| Formula | Symmetry | Functional | Remark | Result |
|---|---|---|---|---|
| tetragonal Ti<sub>2</sub>CuIn intermetallic | I4/mmm, #139 | DFT (PBEsol) | - | volume of the conventional unit cell 128.3 Å³; number of atoms in the cell 8 |
| BaMn2As2 | I4/mmm | DFT (PBEsol) | not the ground state | volume of the conventional unit cell (10 atoms) 194.4 Å³ |
| Ba4GeBr4 | C2/m | PET-MAD-S 1.6 (machine-learned potential) | - | volume of the conventional unit cell (Z = 2) 792.9 Å³ |
| monoclinic strontium magnesium lead telluride SrMg<sub>2</sub>PbTe<sub>4</sub> | P2/m, #10 | DFT (PBEsol) | - | volume of the conventional unit cell 241.3 Å³; number of formula units Z 1; volume per atom 30.16 Å³ |
| hexagonal cobalt aluminide | P-6m2, #187 | SevenNet-l3i5 (machine-learned potential) | - | volume of the conventional unit cell 25.23 Å³; number of formula units Z 1 |
| Li2O2 | P-62m | DFT (r2SCAN) | - | volume of the conventional unit cell 96.36 Å³; number of formula units Z 3 |
| tetragonal Ta<sub>2</sub>Co intermetallic | I4/mcm, #140 | DFT (PBEsol) | - | volume of the conventional unit cell (Z = 4) 180.7 Å³ |
| rhombohedral zinc phosphorus trisulfide | R-3, #148 | r²SCANh | - | volume of the conventional unit cell (hexagonal axes, 30 atoms) 622.5 Å³ |
| rhodochrosite (manganese carbonate) | - | r²SCAN0 | - | volume of the conventional unit cell (hexagonal axes) 304.8 Å³; number of formula units Z 6 |
| orthorhombic titanium nickel arsenide TiNiAs | Pnma, #62 | DFT (r2SCAN) | - | volume of the conventional unit cell (12 atoms) 163.3 Å³ |
| tetragonal bismuth oxytelluride | I4/mmm, #139 | MACE-MPA-0 (machine-learned potential) | - | volume of the conventional unit cell (10 atoms) 205.7 Å³ |
| monoclinic thallium copper selenide Tl<sub>5</sub>Cu<sub>14</sub>Se<sub>10</sub> | C2/m, #12 | DFT (r2SCAN) | - | volume of the conventional unit cell (Z = 2) 1162 Å³ |
| tetragonal tantalum trialuminide | P4/mmm, #123 | EAM (force field) | doubtful: it relaxed to a cell whose proportions differ from the given one's by over 8% | volume of the conventional unit cell (4 atoms) 68.72 Å³ |
| trigonal tantalum niobium tungsten carbide Ta<sub>2</sub>NbW<sub>3</sub>C<sub>3</sub> | P3m1, #156 | DFT (r2SCAN) | - | volume of the conventional unit cell 118.1 Å³; number of atoms in the cell 9 |
| trigonal ordered Sn<sub>0.5</sub>Si<sub>0.5</sub>BiTe<sub>3</sub> | P31m, #157 | r²SCAN+rVV10 | - | volume of the conventional unit cell (10 atoms) 349.5 Å³ |
| tetragonal VW<sub>8</sub> intermetallic | I4/mmm, #139 | SevenNet-0 (machine-learned potential) | - | volume of the conventional unit cell (18 atoms) 287.2 Å³ |
| Pa2Ni9P | P-6m2 | DFT (r2SCAN) | - | volume of the conventional unit cell (12 atoms) 158.0 Å³ |
| cubic Si<sub>8</sub>Ge<sub>7</sub>C | F-43m, #216 | MACE-MPA-0 (machine-learned potential) | - | volume of the conventional unit cell (Z = 4) 1298 Å³ |
| monoclinic niobium molybdenum arsenide NbMoAs<sub>2</sub> | P2<sub>1</sub>/m, #11 | PET-MAD-S 1.6 (machine-learned potential) | - | volume of the conventional unit cell (8 atoms) 137.3 Å³; volume per atom 17.16 Å³ |
| tetragonal Ni<sub>2</sub>InBi intermetallic | P4mm, #99 | DFT (r2SCAN) | - | volume of the conventional unit cell 70.93 Å³; number of formula units Z 1 |
| NbVN2 | P-6 | PET-MAD-S 1.6 (machine-learned potential) | - | volume of the conventional unit cell 117.2 Å³; number of formula units Z 3; volume per atom 9.768 Å³ |
| monoclinic manganese nickel telluride MnNiTe<sub>4</sub> | P2/m, #10 | BEEF-vdW | - | volume of the conventional unit cell 154.3 Å³; number of atoms in the cell 6 |
| V4Pt | R-3m | PET-OMat-S (machine-learned potential) | - | volume of the conventional unit cell (hexagonal axes) 205.9 Å³; number of formula units Z 3; volume per atom 13.73 Å³ |
| orthorhombic CrMoPt<sub>2</sub>Ni<sub>12</sub> intermetallic | Cmmm, #65 | DFT (PBEsol) | - | volume of the conventional unit cell 363.0 Å³; number of atoms in the cell 32 |